crystal & space group & functional & result \\
\hline
C₄₈H₂₀I₄ & P1̄ & r2SCAN+D3(BJ) & unit cell volume (Z = 1) 811.6 Å³ \\
inverse Heusler RuFe₂Si & - & r²SCAN & unit cell volume 191.4 Å³; number of formula units Z 4 \\
Gd3MnI3 & P21/m & GGA-PBE & unit cell volume (Z = 2) 473.6 Å³; volume per atom 33.83 Å³ \\
NbAl₂SrO₆ & P4/mmm & GGA-PBE & unit cell volume 101.4 Å³; number of formula units Z 1 \\
ice VIII (H₂O) & - & PBE+D3(BJ) & unit cell volume 149.5 Å³; number of atoms in the cell 24; volume per atom 6.227 Å³ \\
Sn₄Zr₅ & P6₃/mcm & r²SCAN & unit cell volume (Z = 2) 401.9 Å³ \\
RbYS2 & R-3m & PET-OMAD-S (machine-learned potential) & unit cell volume (hexagonal axes, Z = 3) 316.6 Å³ \\
Nb2Ni3Co & R-3m & GGA-PBEsol & unit cell volume (hexagonal axes, 18 atoms) 224.2 Å³; volume per atom 12.46 Å³ \\
ordered HgSe₀.₅Te₀.₅ & R3m & PET-MAD-S 1.6+D3(BJ) (machine-learned potential) & unit cell volume (hexagonal axes) 384.6 Å³; number of atoms in the cell 12 \\
Sc8AsP5Te2 & Immm & SevenNet-l3i5 (machine-learned potential) & unit cell volume 659.4 Å³; number of formula units Z 2 \\
ZrTl & Cmcm & r²SCAN & unit cell volume (8 atoms) 187.2 Å³ \\
Rh₂FeMn₃ & P4/mmm & OFR2 & unit cell volume 75.97 Å³; number of formula units Z 1 \\
MoHfTi₂C₄ & C2/m & GGA-PBEsol & unit cell volume 167.6 Å³; number of formula units Z 2 \\
ZnMn6O7 & R-3 & r2SCAN+U & unit cell volume (hexagonal axes, 42 atoms) 453.2 Å³; volume per atom 10.79 Å³ \\
Al₃P₂As & P3m1 & GGA-PBE & unit cell volume 130.3 Å³; number of atoms in the cell 6; volume per atom 21.72 Å³ \\
CoCN₂ & P6₃/mmc & r²SCAN & unit cell volume 81.36 Å³; number of atoms in the cell 8 \\
WBi₆O₁₂ & R3̄ & r2SCAN+rVV10 & unit cell volume (hexagonal axes, 57 atoms) 865.3 Å³ \\
Zn₃Pb₂Se₃Te₂ & R3m & MACE-MPA-0+D3(BJ) (machine-learned potential) & unit cell volume (hexagonal axes) 918.5 Å³; number of formula units Z 3 \\
orthorhombic FeYbO₃ & - & B3LYP & unit cell volume (20 atoms) 226.2 Å³ \\
CrWB₆ & R3m & r²SCAN & unit cell volume (hexagonal axes, Z = 3) 206.9 Å³; volume per atom 8.620 Å³ \\
Nb₄Bi₅AgO₁₈ & Cm & r2SCAN+rVV10 & unit cell volume 745.9 Å³; number of formula units Z 2 \\
InAg₂Ta & P4mm & HSE & unit cell volume (4 atoms) 73.73 Å³ \\
In₂PtLi & Fm3̄m & r²SCAN & unit cell volume 280.0 Å³; number of formula units Z 4 \\
Sn₂Y & Fd3̄m & r²SCAN & unit cell volume (24 atoms) 653.4 Å³ \\